DFT results

| formula | symmetry | theory | result |
|---|---|---|---|
| Ti3NSe | Cmcm | DFT (r2SCAN) | interband ε2 (0.5 eV) 47; interband ε2 (0.75 eV) 49; interband ε2 (1 eV) 47; interband ε2 (1.25 eV) 34; interband ε2 (1.5 eV) 26; interband ε2 (2 eV) 21 |
| SrMgAgIn2 intermetallic | Imm2 | DFT (r2SCAN) | interband ε2 (3 eV) 12; interband ε2 (5 eV) 3.2 |
| BaIrSn5 intermetallic | P4/mmm | DFT (r2SCAN) | interband ε2 (3 eV) 17; interband ε2 (5 eV) 6.0 |
| RhZnGa intermetallic | Pmmm | DFT (r2SCAN) | interband ε2 (0.5 eV) 26; interband ε2 (0.75 eV) 6.1; interband ε2 (1 eV) 4.2; interband ε2 (1.25 eV) 4.4; interband ε2 (1.5 eV) 5.2; interband ε2 (2 eV) 5.5 |
| YRhGe3 (yttrium rhodium germanide) | P2/m | DFT (r2SCAN) | interband ε2 (0.5 eV) 41; interband ε2 (0.75 eV) 36; interband ε2 (1 eV) 22; interband ε2 (1.25 eV) 17; interband ε2 (1.5 eV) 15; interband ε2 (2 eV) 15 |
| TeSeF | P-1 | r2SCAN+rVV10 | interband ε2 (0.5 eV) 25; interband ε2 (0.75 eV) 14; interband ε2 (1 eV) 10; interband ε2 (1.25 eV) 10; interband ε2 (1.5 eV) 7.0; interband ε2 (2 eV) 7.2 |
| Ti4MnRh intermetallic | P4/mmm | DFT (r2SCAN) | interband ε2 (3 eV) 17; interband ε2 (5 eV) 10 |
| Ba3Pt7Ag2 intermetallic | R-3m | DFT (r2SCAN) | interband ε2 (3 eV) 11; interband ε2 (5 eV) 6.1 |
| La3Zn4Ge4 (lanthanum zinc germanide) | C2/m | DFT (r2SCAN) | interband ε2 (3 eV) 18; interband ε2 (5 eV) 8.7 |
| AuSrBaGeSi2 | Fmmm | DFT (r2SCAN) | interband ε2 (3 eV) 12; interband ε2 (5 eV) 6.8 |
| Ca2Mg2Pd15 intermetallic | R-3m | DFT (r2SCAN) | interband ε2 (0.5 eV) 94; interband ε2 (0.75 eV) 59; interband ε2 (1 eV) 40; interband ε2 (1.25 eV) 28; interband ε2 (1.5 eV) 22; interband ε2 (2 eV) 16 |
| Sr2AgGa3 intermetallic | Fmmm | DFT (r2SCAN) | interband ε2 (3 eV) 6.7; interband ε2 (5 eV) 5.2 |
| Heusler InAu2Dy | - | DFT (r2SCAN) | interband ε2 (3 eV) 5.8; interband ε2 (5 eV) 6.6 |
| Sc4Au3Al intermetallic | R-3m | DFT (r2SCAN) | interband ε2 (3 eV) 11; interband ε2 (5 eV) 7.4 |
| CoNiIr | Imm2 | DFT (r2SCAN) | interband ε2 (3 eV) 18; interband ε2 (5 eV) 5.9 |
| YScNiRu intermetallic | F-43m | DFT (r2SCAN) | interband ε2 (3 eV) 13; interband ε2 (5 eV) 9.3 |
| WIr2Pt intermetallic | Ama2 | DFT (r2SCAN) | interband ε2 (0.5 eV) 93; interband ε2 (0.75 eV) 61; interband ε2 (1 eV) 42; interband ε2 (1.25 eV) 36; interband ε2 (1.5 eV) 32; interband ε2 (2 eV) 32 |
| La5AlS4 | I4/m | r2SCAN+rVV10 | interband ε2 (0.5 eV) 42; interband ε2 (0.75 eV) 24; interband ε2 (1 eV) 25; interband ε2 (1.25 eV) 17; interband ε2 (1.5 eV) 11; interband ε2 (2 eV) 7.1 |
| NbNiB2 (niobium nickel boride) | Pnma | DFT (r2SCAN) | interband ε2 (0.5 eV) 74; interband ε2 (0.75 eV) 55; interband ε2 (1 eV) 40; interband ε2 (1.25 eV) 28; interband ε2 (1.5 eV) 31; interband ε2 (2 eV) 23 |
| Pr2Ru3Ge5 (praseodymium ruthenium germanide) | Ibam | DFT (r2SCAN) | interband ε2 (3 eV) 14; interband ε2 (5 eV) 11 |
| Sc3Rh4P4 (scandium rhodium phosphide) | Immm | DFT (r2SCAN) | interband ε2 (3 eV) 16; interband ε2 (5 eV) 8.7 |
| LaScIr4 intermetallic | F-43m | DFT (r2SCAN) | interband ε2 (0.5 eV) 98; interband ε2 (0.75 eV) 78; interband ε2 (1 eV) 64; interband ε2 (1.25 eV) 50; interband ε2 (1.5 eV) 45; interband ε2 (2 eV) 35 |
| Mg6IrZn intermetallic | I4/mmm | DFT (r2SCAN) | interband ε2 (3 eV) 10; interband ε2 (5 eV) 2.8 |
| Ta5W4 intermetallic | I4/mmm | DFT (r2SCAN) | interband ε2 (0.5 eV) 67; interband ε2 (0.75 eV) 51; interband ε2 (1 eV) 33; interband ε2 (1.25 eV) 26; interband ε2 (1.5 eV) 19; interband ε2 (2 eV) 20 |
| Zr4InSnC2 (zirconium indium tin carbide) | P-6m2 | DFT (r2SCAN) | interband ε2 (3 eV) 13; interband ε2 (5 eV) 12 |
| Ta2Nb4Si5 (tantalum niobium silicide) | Ibam | DFT (r2SCAN) | interband ε2 (0.5 eV) 84; interband ε2 (0.75 eV) 49; interband ε2 (1 eV) 38; interband ε2 (1.25 eV) 33; interband ε2 (1.5 eV) 27; interband ε2 (2 eV) 19 |
| Pt4Ca2Ge3Sb | P-4m2 | DFT (r2SCAN) | interband ε2 (3 eV) 6.0; interband ε2 (5 eV) 7.5 |
| Zr4PdAu intermetallic | Cmmm | DFT (r2SCAN) | interband ε2 (3 eV) 16; interband ε2 (5 eV) 9.7 |
| Mg6Rh2Pd intermetallic | P-3m1 | DFT (r2SCAN) | interband ε2 (0.5 eV) 72; interband ε2 (0.75 eV) 52; interband ε2 (1 eV) 30; interband ε2 (1.25 eV) 20; interband ε2 (1.5 eV) 18; interband ε2 (2 eV) 11 |
| SrMgPd4Sb2 (strontium magnesium palladium antimonide) | R-3m | DFT (r2SCAN) | interband ε2 (0.5 eV) 21; interband ε2 (0.75 eV) 19; interband ε2 (1 eV) 18; interband ε2 (1.25 eV) 19; interband ε2 (1.5 eV) 17; interband ε2 (2 eV) 16 |
| Pt2CuAu8 | C2/m | DFT (r2SCAN) | interband ε2 (3 eV) 9.4; interband ε2 (5 eV) 5.2 |
| Fe5Co3 intermetallic | I4/mmm | DFT (r2SCAN) | interband ε2 (3 eV) 17; interband ε2 (5 eV) 5.2 |